1. Fe3Rh4Ir (space group Pmma): r²SCAN net magnetic moment 0.00 μB/atom
2. Ag6Se2S (space group P42/mnm): r²SCAN hole mass (in the ab plane) 0.60 m_e, hole mass (along c) 0.40 m_e
3. Sn2Te3 (space group R-3m, #166): rev-vdW-DF2 net magnetic moment 0.00 μB/atom
4. CoK2I4 (space group P21/m, #11): r2SCAN+U+rVV10 energy above hull 0.0 meV/atom, density 3.84 g/cm³, formation energy with spin-orbit coupling -1.078 eV/atom
5. InZnPdTi (space group F-43m, #216): r²SCAN formation energy -0.38 eV/atom
6. Sr4SbAsO (space group I4mm, #107), temp. 300 K: r2SCAN+rVV10 lattice thermal conductivity (a) 2.3 W/(m K), lattice thermal conductivity (b) 2.3 W/(m K), lattice thermal conductivity (c) 1.6 W/(m K)
7. amorphous Ta-Ti-Nb-Te-O (cation ratio Ta:Ti:Nb:Te = 52:21:7:20): r2SCAN+rVV10 (remark: a learned potential made the glass; this method failed its lab check; its conductivities tend to be low) Allen-Feldman thermal conductivity (600 K) 0.811 W/(m K)
8. RbFr4P4 (space group Cm, #8): HSE theoretical band gap 0.49 eV
9. ZnNaPO4 (space group P21/c, #14), Cl_{O}, lattice site 4e (0.31, 0.64, 0.09), growth environment where the defect forms most readily: r2SCAN with HSE06 band edges formation energy with Fermi level at valence band top (charge +1) -1.54 eV, formation energy with Fermi level at valence band top (charge 0) 2.36 eV, formation energy with Fermi level at valence band top (charge -1) 5.86 eV
10. ZrCu2Te2S (space group C2/m, #12): r²SCAN mean phonon frequency (Cu) 133 cm-1, mean phonon frequency (Zr) 162 cm-1, mean phonon frequency (Te) 119 cm-1, mean phonon frequency (S) 251 cm-1
11. MnSO4 (space group F-43m, #216): r2SCAN + spin-orbit coupling magnetic anisotropy energy -0.028 meV per magnetic atom
12. ZnCo2O3(O2) (space group C2/m): r2SCAN, under hydrostatic pressure bulk modulus under hydrostatic pressure 118 GPa